Computed values

MACE-MPA-0 (machine-learned potential) gives Mn2Co4SiGe (P4/mmm, No. 123) a conventional cell volume of 91.24 Å³, a number of formula units Z of 1 and a volume per atom of 11.41 Å³.
DFT (r2SCAN) gives La2Zn4In3Al (P-4m2, No. 115) a cell volume V of 221.2 Å³ and a number of atoms in the cell of 10.
DFT (r2SCAN) predicts that Mg2Cd2SSe2Te (Amm2) has a volume of the conventional unit cell of 451.1 Å³ and a number of atoms in the cell of 16.
r2SCAN+rVV10 predicts that TlGaSe2 (I-4m2) has a volume of the unit cell (8 atoms) of 206.0 Å³.
hybrid DFT (HSE06) gives Ta4W4CuRu (Cmmm, No. 65) a cell volume V (Z = 2) of 322.9 Å³.
DFT (PBEsol) predicts that Pb2SnSSe2 (Immm, No. 71) has a cell volume V of 321.9 Å³, a number of atoms in the cell of 12 and a volume per atom of 26.82 Å³.
PET-OMat-S (machine-learned potential) predicts that Sr2MgAg (P4/mmm, No. 123) has a cell volume V of 133.6 Å³ and a number of formula units Z of 1.
r2SCAN+rVV10 gives NiZr19Br19 (R-3, No. 148) a unit cell volume (hexagonal axes) of 5841 Å³ and a number of atoms in the cell of 234.
DFT (r2SCAN) gives Ba2Ca(BO3)2 (C2/m) a volume of the unit cell (Z = 2) of 305.6 Å³.
hybrid DFT (HSE06) predicts that Ba3MgTa2O9 (barium magnesium tantalate) (P-3m1, No. 164) has a volume of the unit cell of 204.8 Å³ and a number of atoms in the cell of 15.
hybrid DFT (HSE06) gives CaLuAlO4 (Pnma) a cell volume of 372.7 Å³, a number of atoms in the cell of 28 and a volume per atom of 13.31 Å³.
DFT (r2SCAN) gives Ta2N (ditantalum nitride) (P42/mnm, No. 136) a cell volume (6 atoms) of 81.06 Å³.
HISS gives RhIn2 (Fm-3m, No. 225) a unit-cell volume of 249.1 Å³ and a number of atoms in the cell of 12.
hybrid DFT (HSE06) predicts that Li2TlPBr6 (R-3) has a volume of the conventional unit cell (hexagonal axes, Z = 3) of 916.2 Å³.
DFT (PBEsol) predicts that CrAlF5 (Immm, No. 71) has a volume of the unit cell of 166.4 Å³ and a number of atoms in the cell of 14.
r2SCAN+rVV10 predicts that Fe2SeS2 (P-1, No. 2) has a cell volume V of 1335 Å³, a number of formula units Z of 16 and a volume per atom of 16.69 Å³.
DFT (r2SCAN) gives CaBiHg2F7 (P1, No. 1) a volume of the unit cell (11 atoms) of 192.4 Å³.
DFT (PBEsol) gives SrAl2Zn2Ga2 (R-3m, No. 166) a conventional cell volume (hexagonal axes) of 407.4 Å³ and a number of formula units Z of 3.
PBE+U gives Na6CoSi2O8 (P-1, No. 2) a unit-cell volume (17 atoms) of 230.9 Å³.
DFT (r2SCAN) predicts that Ca2SiSe4 (Pnma) has a unit cell volume of 794.6 Å³, a number of formula units Z of 4 and a volume per atom of 28.38 Å³.
DFT (r2SCAN) gives Mg3Ir2P2 (C2/m, No. 12) a cell volume of 227.6 Å³ and a number of formula units Z of 2.
PET-MAD-S 1.6 (machine-learned potential) gives TaN (tantalum nitride) (P63mc, No. 186) a volume of the unit cell (4 atoms) of 51.41 Å³.
r2SCAN+rVV10 gives Nb3InBi (R-3m, No. 166) a unit-cell volume (hexagonal axes, 30 atoms) of 647.1 Å³ and a volume per atom of 21.57 Å³.
DFT (r2SCAN) predicts that NiRh4ZnIn2 (P4/mmm, No. 123) has a unit cell volume of 117.8 Å³ and a number of atoms in the cell of 8.